Compound; Space group; Case; Theory; Remark; Result
ZnAlAsSe; No. 160; O incorporated on the As sublattice (O(As)), optimal growth conditions for forming the defect; r2SCAN with HSE06 band edges; -; "formation energy E_f of the defect with charge +1 for a Fermi level at the top of the valence band 1.33 eV; formation energy E_f of the defect with charge -1 for a Fermi level at the top of the valence band 4.45 eV"
Be2Si2As3P; C2; Li on Be's site, in the growth that favours it most; r2SCAN with HSE06 band edges; -; "formation energy E_f of the defect with charge 0 for a Fermi level at the top of the valence band 1.55 eV; formation energy E_f of the defect with charge -1 for a Fermi level at the top of the valence band 1.60 eV"
TiSnO4; No. 8; Al incorporated on the Ti sublattice (Al(Ti)), Wyckoff position 2a at (0, 0, 0), chemical potentials most favourable to the defect; r2SCAN with HSE06 band edges; -; "formation energy E_f of the defect with charge +1 for a Fermi level at the top of the valence band 0.92 eV; formation energy E_f of the defect with charge -1 for a Fermi level at the top of the valence band 2.14 eV"
BaNb2O6; No. 55; H interstitial (H(i)), optimal growth conditions for forming the defect; r2SCAN with HSE06 band edges; -; "formation energy E_f of the defect with charge +1 for a Fermi level at the top of the valence band -2.08 eV; formation energy E_f of the defect with charge -1 for a Fermi level at the top of the valence band 5.38 eV"
perovskite BaZrS3; No. 62; native S interstitial (S(i)), optimal growth conditions for forming the defect; r2SCAN+rVV10 with HSE06 band edges; further charges may be stable; formation energy E_f of the defect with charge -2 for a Fermi level at the top of the valence band 5.13 eV
Cu2HfTe2Se; No. 12; Te antisite on the Se site (Te(Se)), optimal growth conditions for forming the defect; r2SCAN with HSE06 band edges; -; formation energy E_f of the defect with charge 0 for a Fermi level at the top of the valence band -0.01 eV
4H-SiC; P63mc; Be on Si's site, site 2b at 1/3 2/3 0.25, in the growth that favours it most; r2SCAN with HSE06 band edges; further charges may be stable; "formation energy E_f of the defect with charge -1 for a Fermi level at the top of the valence band 4.52 eV; formation energy E_f of the defect with charge -2 for a Fermi level at the top of the valence band 5.77 eV"
anatase TiO2; -; N incorporated on the O sublattice (N(O)), optimal growth conditions for forming the defect; r2SCAN with HSE06 band edges; further charges may be stable; "formation energy E_f of the defect with charge +3 for a Fermi level at the top of the valence band -2.99 eV; formation energy E_f of the defect with charge +2 for a Fermi level at the top of the valence band -1.20 eV; formation energy E_f of the defect with charge 0 for a Fermi level at the top of the valence band 2.52 eV; formation energy E_f of the defect with charge -1 for a Fermi level at the top of the valence band 4.18 eV"
Ag2InAlTe4; No. 82; N incorporated on the Te sublattice (N(Te)), optimal growth conditions for forming the defect; r2SCAN+rVV10 with HSE06 band edges; -; "formation energy E_f of the defect with charge 0 for a Fermi level at the top of the valence band 4.20 eV; formation energy E_f of the defect with charge -1 for a Fermi level at the top of the valence band 4.24 eV"
Cs2TeI6; No. 225; Sr incorporated on the Cs sublattice (Sr(Cs)), in equilibrium with the host's decomposition products; r2SCAN+rVV10 with HSE06 band edges; further charges may be stable; "formation energy E_f of the defect with charge +1 for a Fermi level at the top of the valence band 0.22 eV; formation energy E_f of the defect with charge 0 for a Fermi level at the top of the valence band 1.62 eV; formation energy E_f of the defect with charge -1 for a Fermi level at the top of the valence band 3.82 eV"
Bi2Se2S; No. 160; Sn incorporated on the Bi sublattice (Sn(Bi)), Wyckoff position 3a at (0, 0, 0.2), chemical potentials most favourable to the defect; r2SCAN+rVV10 with HSE06 band edges; further charges may be stable; "formation energy E_f of the defect with charge +1 for a Fermi level at the top of the valence band -0.38 eV; formation energy E_f of the defect with charge 0 for a Fermi level at the top of the valence band 0.47 eV; formation energy E_f of the defect with charge -1 for a Fermi level at the top of the valence band 1.15 eV"
K4Er3ScO8; R-3m; Ba on K's site, site 9e at 0.5 0 0, in the growth that favours it most; r2SCAN with HSE06 band edges; further charges may be stable; formation energy E_f of the defect with charge +1 for a Fermi level at the top of the valence band -3.03 eV
AgInS2; No. 166; In vacancy (V(In)), optimal growth conditions for forming the defect; r2SCAN with HSE06 band edges; further charges may be stable; "formation energy E_f of the defect with charge +1 for a Fermi level at the top of the valence band 1.25 eV; formation energy E_f of the defect with charge -1 for a Fermi level at the top of the valence band 2.31 eV; formation energy E_f of the defect with charge -3 for a Fermi level at the top of the valence band 3.45 eV"
KCuZrS3; Cmcm; interstitial H, in the growth that favours it most; r2SCAN with HSE06 band edges; -; "formation energy E_f of the defect with charge +1 for a Fermi level at the top of the valence band 0.73 eV; formation energy E_f of the defect with charge -1 for a Fermi level at the top of the valence band 3.16 eV"
SrNb2V2O11; No. 8; O vacancy (Vac(O)), Wyckoff site 4b, x = 0.47, y = 0.26, z = 0.74, growth conditions minimizing the defect formation energy; r2SCAN with HSE06 band edges; "further charges may be stable; By its imaginary polar vibration the perfect crystal would distort at 0 K, and these numbers are for the undistorted form"; "formation energy E_f of the defect with charge +2 for a Fermi level at the top of the valence band -4.85 eV; formation energy E_f of the defect with charge +1 for a Fermi level at the top of the valence band -1.60 eV"
geikielite (MgTiO3); No. 148; Al incorporated on the Mg sublattice (Al(Mg)), optimal growth conditions for forming the defect; r2SCAN with HSE06 band edges; further charges may be stable; "formation energy E_f of the defect with charge +1 for a Fermi level at the top of the valence band -3.77 eV; formation energy E_f of the defect with charge 0 for a Fermi level at the top of the valence band 0.57 eV"